Simulation summary

Task: estimate the PET-OMAD-S (machine-learned potential) result for Sr$_6$SnPbO$_2$ [Fm$\bar{3}$m, #225].
Answer: volume of the conventional unit cell 1063 Å³ and number of atoms in the cell 40

Q: What does SevenNet-0 (machine-learned potential) give for ordered MgS$_{0.25}$Se$_{0.75}$ [Pm, #6]?
A: The cell volume V is 208.3 Å³, the number of atoms in the cell is 8 and the volume per atom is 26.03 Å³.

Task: estimate the DFT-PBE result for indium metal [I4$_1$/amd, #141].
Answer: cell volume V (4 atoms) 113.6 Å³

Q: What does DFT-r2SCAN give for Sc$_6$SeO$_{12}$ [R$\bar{3}$, #148]?
A: The cell volume (hexagonal axes, Z = 3) is 623.6 Å³ and the volume per atom is 10.94 Å³.

Q: What does DFT-PBEsol give for Hf$_3$GeSi$_2$N$_8$ [Pm, #6]?
A: The volume of the unit cell (Z = 1) is 191.7 Å³.

Q: What does DFT-r2SCAN give for MgTaRu$_2$ [P4/mmm, #123]?
A: The volume of the conventional unit cell (Z = 1) is 61.28 Å³.

Task: estimate the DFT-r2SCAN result for Zr$_6$SnSb [Pm$\bar{3}$, #200].
Answer: unit-cell volume 177.8 Å³, number of formula units Z 1 and volume per atom 22.22 Å³

Task: estimate the MS-B86bl result for SnGe$_5$ [P3m1, #156].
Answer: conventional cell volume 151.1 Å³, number of formula units Z 1 and volume per atom 25.18 Å³

Task: estimate the GFN1-xTB (tight binding) result for carborundum [P3m1, #156].
Answer: volume of the conventional unit cell 98.51 Å³ and number of formula units Z 4

Task: estimate the DFT-r2SCAN result for Nb$_5$Ru$_6$Al [Immm, #71].
Answer: volume of the unit cell (Z = 2) 368.9 Å³

Task: estimate the SevenNet-0+D3(BJ) (machine-learned potential) result for C$_6$H$_4$BClF$_3$PO$_2$ [C2/c, #15].
Answer: cell volume (Z = 8) 1809 Å³ and volume per atom 12.56 Å³

Q: What does DFT-r2SCAN give for BaCa4Te5 [C2/m]?
A: The unit-cell volume (20 atoms) is 696.3 Å³.

Q: What does rev-vdW-DF2 give for InB$_7$N$_8$ [Imm2, #44]?
A: The cell volume V (Z = 2) is 327.1 Å³.

Task: estimate the PET-OMat-S (machine-learned potential) result for Mg4PdZn [C2/m].
Answer: cell volume (12 atoms) 223.6 Å³

Task: estimate the DFT-HSE06 result for Ag$_2$Nb$_4$O$_{11}$ [Cc, #9].
Answer: unit-cell volume 830.3 Å³ and number of atoms in the cell 68

Task: estimate the DFT-r2SCAN result for La$_2$Ni$_2$O$_7$ [Fd$\bar{3}$m, #227].
Answer: unit cell volume (88 atoms) 1065 Å³ and volume per atom 12.10 Å³